1. a-In₀.₆₄Zn₀.₂₃W₀.₁₃Ox: r2SCAN+rVV10 (remark: a learned potential made the glass) electronic dielectric constant εel 4.45, relative permittivity εr (static) 17.1
2. amorphous Zr64Y36 oxide: r2SCAN+rVV10 (remark: a learned potential made the glass) electronic dielectric constant εel 4.47, relative permittivity εr (static) 23.5
3. a-Sc₀.₃₆Al₀.₃₅Hf₀.₂₉Ox: r2SCAN+rVV10 (remark: a learned potential made the glass) electronic dielectric constant εel 3.76, relative permittivity εr (static) 18.2
4. a-Hf₀.₄₂Si₀.₃₄Al₀.₂₄Ox: r2SCAN+rVV10 (remark: a learned potential made the glass) electronic dielectric constant εel 3.17, relative permittivity εr (static) 10.0
5. amorphous tin zinc oxide (Sn₀.₈Zn₀.₂O₁.₈): r2SCAN+rVV10 (remark: a learned potential made the glass) electronic dielectric constant εel 4.32, relative permittivity εr (static) 15.7
6. a-Se₀.₄Ge₀.₃₉Te₀.₂₁: r2SCAN+rVV10 (remark: a learned potential made the glass) electronic dielectric constant εel 10.0, relative permittivity εr (static) 17.2
7. a-Se₀.₅₃Ge₀.₂₅Te₀.₁₄Si₀.₀₈: r2SCAN+rVV10 (remark: a learned potential made the glass) electronic dielectric constant εel 7.47, relative permittivity εr (static) 11.1
8. a-Se₀.₅₄Sb₀.₃₄Ge₀.₁₂: r2SCAN+rVV10 (remark: a learned potential made the glass) electronic dielectric constant εel 10.9, relative permittivity εr (static) 26.8
9. a-Zn₀.₃₈Ge₀.₃W₀.₂Ga₀.₁₂Ox: r2SCAN+rVV10 (remark: a learned potential made the glass) electronic dielectric constant εel 3.43, relative permittivity εr (static) 11.4
10. a-Hf₀.₄₉Ti₀.₂₉Al₀.₂₂Ox: r2SCAN+rVV10 (remark: a learned potential made the glass) electronic dielectric constant εel 4.41, relative permittivity εr (static) 20.5
11. a-Zr₀.₅₇Ta₀.₂₇Si₀.₁Nb₀.₀₆Ox: r2SCAN+rVV10 (remark: a learned potential made the glass) electronic dielectric constant εel 4.30, relative permittivity εr (static) 20.0
12. a-In₀.₄Sn₀.₂₃Zn₀.₂₃W₀.₁₄Ox: r2SCAN+rVV10 (remark: a learned potential made the glass) electronic dielectric constant εel 4.18, relative permittivity εr (static) 15.7
13. amorphous aluminum silicon oxynitride (Al₀.₆₂Si₀.₃₈O₀.₇₉₃N₀.₅₉₈): r2SCAN+rVV10 (remark: a learned potential made the glass) electronic dielectric constant εel 3.26, relative permittivity εr (static) 8.51
14. a-As₀.₃₈Ge₀.₃₁Se₀.₃₁: r2SCAN+rVV10 (remark: a learned potential made the glass) electronic dielectric constant εel 12.1, relative permittivity εr (static) 16.6
15. a-Ta₀.₆₈Zr₀.₁₈Al₀.₁₄Ox: r2SCAN+rVV10 (remark: a learned potential made the glass) electronic dielectric constant εel 4.22, relative permittivity εr (static) 18.6
16. amorphous In50Mg30W20 oxide: r2SCAN+rVV10 (remark: a learned potential made the glass) electronic dielectric constant εel 3.89, relative permittivity εr (static) 15.2
17. amorphous silicon aluminum oxynitride (Si₀.₅₈Al₀.₄₂O₁.₁₃₁N₀.₄₄): r2SCAN+rVV10 (remark: a learned potential made the glass) electronic dielectric constant εel 2.94, relative permittivity εr (static) 7.44
18. a-Si₀.₆Zn₀.₄Ox: r2SCAN+rVV10 (remark: a learned potential made the glass) electronic dielectric constant εel 2.59, relative permittivity εr (static) 6.43
19. a-Sn₀.₈Zr₀.₁₄Zn₀.₀₆Ox: r2SCAN+rVV10 (remark: a learned potential made the glass) electronic dielectric constant εel 4.31, relative permittivity εr (static) 14.9
20. a-AlBOx (Al:B = 50:50): r2SCAN+rVV10 (remark: a learned potential made the glass) electronic dielectric constant εel 2.49, relative permittivity εr (static) 6.09
21. a-Se₀.₄₄Ge₀.₃₆As₀.₂: r2SCAN+rVV10 (remark: a learned potential made the glass) electronic dielectric constant εel 10.6, relative permittivity εr (static) 16.6
22. a-Pb₀.₅Bi₀.₂Ba₀.₁Te₀.₂Ox: r2SCAN+rVV10 (remark: a learned potential made the glass) electronic dielectric constant εel 4.71, relative permittivity εr (static) 18.5
23. amorphous silicon aluminum strontium oxynitride (Si₀.₅Al₀.₃₅Sr₀.₁₅O₁.₄₁₃N₀.₁₇₅): r2SCAN+rVV10 (remark: a learned potential made the glass) electronic dielectric constant εel 2.61, relative permittivity εr (static) 6.90
24. a-Se₀.₆₅Ge₀.₂Ga₀.₁₅: r2SCAN+rVV10 (remark: a learned potential made the glass) electronic dielectric constant εel 6.42, relative permittivity εr (static) 9.73